PET-MAD-S 1.6 (machine-learned potential) predicts that ordered In0.5Ga0.5Sn in P4/mmm has a lowest optical-branch frequency at the BZ center (negative for an imaginary mode) of 26.80 1/cm. r2SCAN predicts that the (001) facet of EuNiGe2 in Cmcm (terminated by EuNiGe2 over EuNiGe2) has a change in distance of the outermost Eu atoms from the slab midplane on relaxation of 0.07 Å, a change in distance of the outermost Ni atoms from the slab midplane on relaxation of -0.06 Å and a change in distance of the outermost Ge atoms from the slab midplane on relaxation of 0.06 Å.